Simulation summary

We ran r2SCAN+U on Ni2ScSbO6 in R3 and found that its calculated non-polar reference's band gap is 3.51 eV. When BaSi6N8 in Imm2 is calculated with r²SCAN, the calculated non-polar reference's band gap is 3.42 eV.